Crystal  Space group  System  Functional  Volume [Å³ per atom]
SrAg₂GeSe₄  Pmn2₁, No. 31  -  r2SCAN+rVV10  26.9
BaRh₂Zn₃  P6/mmm, No. 191  -  GGA-PBEsol  18.3
MgAg₂SiSe₄  I-42m, No. 121  under uniaxial strain of +1.5% in the [001] direction  r²SCAN  25.3
In₂Al₃P₅  Imm2, No. 44  -  GGA-PBEsol  22.2
PdTeBr2  P-1  -  r2SCAN+rVV10  26.8
ZnGaAlS₂O₂  C2, No. 5  -  r²SCAN  16.4
Pt₅ZnBi  P4/mmm, No. 123  -  r²SCAN  17.4
C₃H₁₂InN  R3m, No. 160  at 3 GPa  r2SCAN+D3(BJ)  8.5